Computed values

CsRbLi2Zn2S4 (space group C2) was studied in DFT-r2SCAN, where its hole effective mass mh* harmonically averaged over directions equals 0.734 m_e, its highest Gamma-point phonon wavenumber of the calculated cell equals 351.6 1/cm and its energy of mixing ΔE_mix (reference states: RbLiZnS2 and CsLiZnS2, both in space group C2/c) equals 3.749 meV atom⁻¹.